Calculated properties

With PBEsol, we obtain for Mn2CoB2 [Cmmm] (remark: without LO-TO splitting) a highest Γ-point phonon frequency of 828 1/cm.

With r2SCAN, we obtain for YAg₂ [I4/mmm] (remark: without LO-TO splitting) a highest Γ-point phonon frequency of 170 1/cm.

With LDA, we obtain for Sc2ZrCo3 [P4/mmm] (remark: doubtful; without LO-TO splitting) a highest Γ-point phonon frequency of 298 1/cm.

With r2SCAN+D3(BJ), we obtain for H₃OI [R3m] (using the H₃OBr cell parameters) (remark: without LO-TO splitting) a highest Γ-point phonon frequency of 2933 1/cm.

Calculations on BaAu2BiSb [P4/nmm] with PET-OMAD-S (machine-learned potential) (remark: without LO-TO splitting) yield a highest Γ-point phonon frequency of 168 1/cm.

With r2SCAN+U, we obtain for SrZnFe(PO₄)₂ [P1̄] (remark: without LO-TO splitting) a highest Γ-point phonon frequency of 1159 1/cm.

With PBEsol, we obtain for MgZn3S2Se2 [R3m] (+0.5% uniaxial strain along [0001]) (remark: without LO-TO splitting) a highest Γ-point phonon frequency of 373 1/cm.

Calculations on SrPbSO₆ [P312] with r2SCAN (remark: without LO-TO splitting) yield a highest Γ-point phonon frequency of 713 1/cm.

Calculations on ZrSiSe4 [I41/a] with SevenNet-l3i5 (machine-learned potential) (remark: without LO-TO splitting) yield a highest Γ-point phonon frequency of 342 1/cm.

With r2SCAN, we obtain for Zn₇Se₃Te₄ [R3m] (remark: without LO-TO splitting) a highest Γ-point phonon frequency of 233 1/cm.

Calculations on HfPtAl [P6₃/mmc] (using the TiPtAl cell parameters) with HSE06 (remark: without LO-TO splitting) yield a highest Γ-point phonon frequency of 368 1/cm.

Calculations on In2Ga2AsSb3 [P-4m2] (on the lattice of In2Al2AsSb3) with PBEsol (remark: without LO-TO splitting) yield a highest Γ-point phonon frequency of 213 1/cm.

Calculations on Pd₄PtAg₄ [I4/mmm] (uniaxial strain ∥ [001]: -1%) with PBEsol (remark: without LO-TO splitting) yield a highest Γ-point phonon frequency of 186 1/cm.

With HSE06+D3(BJ), we obtain for aluminium sulphide [C2/m] (remark: without LO-TO splitting) a highest Γ-point phonon frequency of 561 1/cm.

Calculations on TiGaSi [Cmcm] (+2.4% biaxial strain in the (001) plane, other dimensions held) with SevenNet-0 (machine-learned potential) (remark: without LO-TO splitting) yield a highest Γ-point phonon frequency of 312 1/cm.

With PBEsol, we obtain for Cd₅Cu [P4/mmm] (remark: without LO-TO splitting) a highest Γ-point phonon frequency of 158 1/cm.